DFT results

We ran r²SCAN on YAgO in Cmce and found that its interband ε2 (0.5 eV) is 13, its interband ε2 (0.75 eV) is 3.0, its interband ε2 (1 eV) is 1.7, its interband ε2 (1.25 eV) is 1.5, its interband ε2 (1.5 eV) is 2.1 and its interband ε2 (2 eV) is 3.3.
We ran r2SCAN+rVV10 on K3Tl3CaI8 in R-3m and found that its energy above hull is 27 meV/atom, its cohesive energy is 2.89 eV/atom, its density is 4.42 g/cm³ and its formation energy with spin-orbit coupling is -1.271 eV/atom.
We ran r2SCAN+rVV10 on amorphous SiAlBON (21.5 at.% Si, 10.4 at.% Al, 8 at.% B, 39.1 at.% O and 21 at.% N) (remark: a learned potential made the glass) and found that its density is 2.618 g/cm³, its Young's modulus is 121.977 GPa, its mean coordination of the cations is 3.876, its mean bond length is 1.683 Å and its formation energy is -2.197 eV/atom.
When BaAu2Ga3 in P6/mmm is calculated with r²SCAN, the quadrupole coupling size (Ga) is 14.6 MHz and the highest NQR line (Ga) is 7.47 MHz.
We ran a dielectric-dependent hybrid with spin–orbit coupling on BaxSr1−xTiO3 (x = 0.5)/KxAg1−xTaO3 (x = 0.5), coherently strained to (001)-oriented K0.5Ag0.5TaO3 and found that its hole barrier from the first layer into the second is 0.126 eV, its computed first layer's gap is 3.28 eV and its computed second layer's gap is 3.58 eV.
When Sr2LaV3O9 in C2/m is calculated with r2SCAN+U, the volume is 11.7 Å³/atom.
We ran r2SCAN+U on NaCaMnO4 in Cmcm and found that its electron effective mass is 4.60 m_e.
We ran N12 on the (100) facet of SrAuZnSi2 in I-4m2 (6.4 Å film) (remark: doubtful: it includes the strain energy of another functional's geometry) and found that its surface energy is 1.06 J/m2.
We ran r2SCAN+rVV10 on NiWSe2Cl2 in P3m1 and found that its bulk modulus is 41 GPa.
We ran r²SCAN on La2IrPdZn in P4/nmm and found that its states at Fermi level with spin-orbit coupling is 0.48 per eV per atom.
When Th2B2C3 in Pnnm is calculated with HSE06 with spin–orbit coupling, the undoped conductivity over relaxation time (300 K) is 200 ×10¹⁸ per Ω m s, the undoped conductivity over relaxation time (600 K) is 200 ×10¹⁸ per Ω m s and the undoped conductivity over relaxation time (900 K) is 210 ×10¹⁸ per Ω m s.
When Mg2GeO4 in Fd-3m (+2% biaxial strain in the (001) plane) is calculated with LDA, the computed band gap is 3.27 eV. Measurements on Mg2GeO4 (spinel, Fd-3m) find an optical gap of 5.1 eV (film, spectroscopic ellipsometry).
We ran r²SCAN on Ti2TaRh in P4/mmm and found that its plasma frequency is 4.58 eV, its rms Fermi velocity is 3.87 ×10⁵ m/s, its resistivity times mean free path is 9.84 ×10⁻¹⁶ Ω m², its lowest plasma frequency is 2.74 eV, its highest plasma frequency is 5.26 eV and its resistivity times mean free path along best axis is 7.65 ×10⁻¹⁶ Ω m².
We ran AMSET without the carriers' screening of phonons (r2SCAN's bands fitted to HSE06's, with spin-orbit coupling) on TlCuO in P2_1/m and found that its mobility of electrons at 900 K by AMSET is 6 cm²/(V s), its peak power factor with electrons at 900 K by AMSET is 9.8 μW/(cm K²), its Seebeck coefficient with 10¹⁹ electrons per cm³ at 900 K by AMSET is -463 μV/K, its peak figure of merit with electrons at 900 K for an assumed lattice is 0.61, its mobility of electrons at 900 K by AMSET along the second-best axis is 7 cm²/(V s) and its rate at which polar phonons scatter electrons in the pure crystal at 900 K is 367.4 per ps.
When the (100) surface of NiNbO4 in C2/m (11.4 Å film) is calculated with PBEsol+DMFT, the largest lasting moment of a d shell in the paramagnet is 1.668 μB and the largest instantaneous moment of a d shell is 1.785 μB.
When Mg3AgAu in Pm-3m is calculated with r²SCAN, the wavelength (dip in reflectance) is 400 nm and the reflectance (dip in reflectance) is 59 %.